Computed values

- Ca$_{5}$Ag$_{2}$Bi intermetallic [No. 140]: r2SCAN elastic constant (C11) 58.0 GPa, elastic constant (C12) 19.5 GPa, elastic constant (C13) 25.5 GPa, elastic constant (C33) 39.0 GPa, elastic constant (C44) 21.5 GPa, elastic constant (C66) 17.3 GPa
- europium nickel sulfide EuNi$_{6}$S$_{8}$ [No. 148]: r2SCAN elastic constant (C15) 3.0 GPa
- Y$_{6}$AgAl$_{5}$ intermetallic [No. 65]: r2SCAN elastic constant (C11) 134 GPa, elastic constant (C12) 9.1 GPa, elastic constant (C13) 58.0 GPa, elastic constant (C22) 135 GPa, elastic constant (C23) 56.0 GPa, elastic constant (C33) 90.5 GPa
- strontium palladium rhodium oxide SrPd$_{3}$Rh$_{4}$O$_{12}$ [No. 204]: r2SCAN elastic constant (C11) 343 GPa, elastic constant (C12) 175 GPa, elastic constant (C44) 79.7 GPa
- barium strontium iron oxide BaSr$_{4}$Fe$_{5}$O$_{15}$ [No. 65]: r²SCAN+U elastic constant (C11) 301 GPa, elastic constant (C12) 78.2 GPa, elastic constant (C13) 103 GPa, elastic constant (C22) 301 GPa, elastic constant (C23) 104 GPa, elastic constant (C33) 277 GPa
- Sr$_{2}$BaGe$_{3}$S$_{9}$ [No. 2]: r²SCAN+rVV10 elastic constant (C45) 1.6 GPa, elastic constant (C46) -0.1 GPa, elastic constant (C56) 1.7 GPa
- Ni$_{3}$Sn$_{4}$ intermetallic [No. 12]: r2SCAN elastic constant (C44) 68.3 GPa, elastic constant (C55) 57.0 GPa, elastic constant (C66) 50.7 GPa, elastic constant (C15) -26.1 GPa, elastic constant (C25) 6.7 GPa, elastic constant (C35) -9.1 GPa
- tantalum zinc aluminum carbide Ta$_{4}$ZnAlC$_{2}$ [No. 187]: r2SCAN elastic constant (C11) 353 GPa, elastic constant (C12) 134 GPa, elastic constant (C13) 129 GPa, elastic constant (C33) 310 GPa, elastic constant (C44) 125 GPa
- Ca6CrN5 [P63/mcm]: r2SCAN elastic constant (C11) 132 GPa, elastic constant (C12) 79.7 GPa, elastic constant (C13) 38.7 GPa, elastic constant (C33) 163 GPa, elastic constant (C44) 29.1 GPa
- Mo$_{8}$Fe intermetallic [No. 139]: r2SCAN elastic constant (C11) 428 GPa, elastic constant (C12) 170 GPa, elastic constant (C13) 161 GPa, elastic constant (C33) 450 GPa, elastic constant (C44) 107 GPa, elastic constant (C66) 103 GPa
- Sr5SnTe6 [C2/m]: r²SCAN+rVV10 elastic constant (C46) 12.6 GPa
- yttrium cobalt silicide YCo$_{9}$Si$_{2}$ [No. 141]: r2SCAN elastic constant (C11) 306 GPa, elastic constant (C12) 133 GPa, elastic constant (C13) 115 GPa, elastic constant (C33) 189 GPa, elastic constant (C44) 48.7 GPa, elastic constant (C66) 68.8 GPa
- silver chromium fluoride Ag$_{2}$CrF$_{6}$ [No. 2]: r²SCAN+U elastic constant (C24) 5.7 GPa, elastic constant (C25) 0.0 GPa, elastic constant (C26) -8.1 GPa, elastic constant (C34) 8.6 GPa, elastic constant (C35) 13.1 GPa, elastic constant (C36) 6.4 GPa
- Ti$_{6}$Sr$_{2}$O$_{11}$N$_{2}$ [No. 8]: r2SCAN elastic constant (C11) 181 GPa, elastic constant (C12) 113 GPa, elastic constant (C13) 86.5 GPa, elastic constant (C22) 306 GPa, elastic constant (C23) 108 GPa, elastic constant (C33) 246 GPa
- rhodium indium antimonide Rh$_{4}$InSb$_{3}$ [No. 6]: r2SCAN elastic constant (C46) -1.3 GPa
- CaAg5Al7 [Imm2]: r2SCAN elastic constant (C11) 164 GPa, elastic constant (C12) 59.6 GPa, elastic constant (C13) 50.8 GPa, elastic constant (C22) 169 GPa, elastic constant (C23) 52.7 GPa, elastic constant (C33) 167 GPa
- zirconium gallium tin carbide Zr$_{4}$GaSnC$_{2}$ [No. 187]: r2SCAN elastic constant (C11) 268 GPa, elastic constant (C12) 74.1 GPa, elastic constant (C13) 76.4 GPa, elastic constant (C33) 249 GPa, elastic constant (C44) 94.6 GPa
- Ir$_{2}$Cu$_{3}$Zn$_{3}$ intermetallic [No. 47]: r2SCAN elastic constant (C44) 127 GPa, elastic constant (C55) 132 GPa, elastic constant (C66) 9.7 GPa
- C$_{14}$H$_{14}$Mn$_{2}$N$_{2}$O$_{16}$P$_{2}$ [No. 2]: r²SCAN+rVV10 elastic constant (C44) 11.1 GPa, elastic constant (C55) 26.4 GPa, elastic constant (C66) 26.9 GPa, elastic constant (C14) -12.1 GPa, elastic constant (C15) -18.4 GPa, elastic constant (C16) 21.2 GPa
- NiCu intermetallic [No. 8]: r2SCAN elastic constant (C44) 64.0 GPa, elastic constant (C55) 90.2 GPa, elastic constant (C66) 61.8 GPa, elastic constant (C15) -29.3 GPa, elastic constant (C25) 19.5 GPa, elastic constant (C35) 12.7 GPa
- BaCo$_{3}$C$_{4}$O$_{12}$ [No. 146]: r²SCAN+U elastic constant (C15) 1.7 GPa
- vanadium chromium germanide V$_{6}$CrGe [No. 38]: r2SCAN elastic constant (C44) 69.7 GPa, elastic constant (C55) 74.6 GPa, elastic constant (C66) 38.6 GPa
- C$_{2}$H$_{9}$Ag$_{2}$N$_{2}$S$_{3}$Sb [No. 7]: r²SCAN+rVV10 and r²SCAN elastic constant (C11) 37.1 GPa, elastic constant (C12) 22.5 GPa, elastic constant (C13) 17.3 GPa, elastic constant (C22) 53.1 GPa, elastic constant (C23) 17.1 GPa, elastic constant (C33) 39.7 GPa
- MnB$_{2}$O$_{4}$ [No. 15]: r²SCAN+U elastic constant (C44) 131 GPa, elastic constant (C55) 74.6 GPa, elastic constant (C66) 25.3 GPa, elastic constant (C15) -18.6 GPa, elastic constant (C25) -32.9 GPa, elastic constant (C35) -62.6 GPa
- Ti6Ir5Cu [Cmmm]: r2SCAN elastic constant (C44) 95.8 GPa, elastic constant (C55) 99.6 GPa, elastic constant (C66) 79.2 GPa
- Y$_{6}$Zn$_{5}$Al intermetallic [No. 65]: r2SCAN elastic constant (C11) 123 GPa, elastic constant (C12) 19.8 GPa, elastic constant (C13) 49.1 GPa, elastic constant (C22) 129 GPa, elastic constant (C23) 48.3 GPa, elastic constant (C33) 101 GPa
- Ta$_{3}$SiN [No. 63]: r2SCAN elastic constant (C11) 395 GPa, elastic constant (C12) 186 GPa, elastic constant (C13) 201 GPa, elastic constant (C22) 391 GPa, elastic constant (C23) 170 GPa, elastic constant (C33) 506 GPa
- C$_{8}$H$_{16}$CuN$_{8}$Ni [No. 2]: r²SCAN+rVV10 elastic constant (C24) -0.2 GPa, elastic constant (C25) -1.4 GPa, elastic constant (C26) 2.0 GPa, elastic constant (C34) 5.3 GPa, elastic constant (C35) 6.9 GPa, elastic constant (C36) 1.8 GPa
- Sm3Co2Ge4 [C2/m]: r2SCAN elastic constant (C11) 143 GPa, elastic constant (C12) 79.8 GPa, elastic constant (C13) 43.3 GPa, elastic constant (C22) 179 GPa, elastic constant (C23) 33.1 GPa, elastic constant (C33) 194 GPa
- KNd(SO$_{4}$)$_{2}$·H$_{2}$O [No. 14]: r2SCAN elastic constant (C44) 19.7 GPa, elastic constant (C55) 26.9 GPa, elastic constant (C66) 21.1 GPa, elastic constant (C15) 5.3 GPa, elastic constant (C25) 10.9 GPa, elastic constant (C35) 6.4 GPa
- YAu$_{8}$Al$_{2}$ intermetallic [No. 12]: r2SCAN elastic constant (C11) 179 GPa, elastic constant (C12) 124 GPa, elastic constant (C13) 82.5 GPa, elastic constant (C22) 187 GPa, elastic constant (C23) 115 GPa, elastic constant (C33) 141 GPa
- RbSbSe$_{2}$ [No. 2]: r²SCAN+rVV10 elastic constant (C11) 31.5 GPa, elastic constant (C12) 11.6 GPa, elastic constant (C13) 9.6 GPa, elastic constant (C22) 34.3 GPa, elastic constant (C23) 6.9 GPa, elastic constant (C33) 53.9 GPa